First-principles data

With r2SCAN, we obtain for Rb2CN2 (C2/m) a unit cell volume (Z = 2) of 206.8 Å³ and a volume per atom of 20.68 Å³. With PBEsol, we obtain for BaMg₄Sn₂Si (P4/mmm) a unit cell volume of 205.9 Å³ and a number of atoms in the cell of 8. With r2SCAN+rVV10, we obtain for V10Fe (C2/m) a unit cell volume (Z = 2) of 280.7 Å³. Calculations on Sr2Zr2SSe5 (Amm2) with PBE yield a unit cell volume of 557.4 Å³, a number of formula units Z of 2 and a volume per atom of 27.87 Å³. Calculations on Ga2SiSe (I-42d) with PBEsol+D3 yield a unit cell volume of 368.7 Å³, a number of formula units Z of 4 and a volume per atom of 23.05 Å³. With vdW-DF-cx, we obtain for K₂NaLiSSe (Pmm2) a unit cell volume of 153.0 Å³, a number of formula units Z of 1 and a volume per atom of 25.50 Å³. Calculations on TaTe₂ (R3̄m) with optB88-vdW yield a unit cell volume (hexagonal axes) of 521.6 Å³ and a number of formula units Z of 6. With PBEsol, we obtain for Au₃Si (Fm3̄m) a unit cell volume (Z = 4) of 271.9 Å³. With PET-MAD-S 1.6 (machine-learned potential), we obtain for AuCu2GaTe4 (Fmm2) a unit cell volume of 874.2 Å³ and a number of atoms in the cell of 32. Calculations on Ti₈Co₇Ir (I4/mmm) with PET-OMat-S (machine-learned potential) yield a unit cell volume (Z = 2) of 434.2 Å³. With SevenNet-0 (machine-learned potential), we obtain for HfTaN₂ (P6̄m2) a unit cell volume (Z = 1) of 44.58 Å³ and a volume per atom of 11.14 Å³. Calculations on Cd₂Cl₃ (C2/m) with r2SCAN+rVV10 yield a unit cell volume of 522.6 Å³ and a number of formula units Z of 4.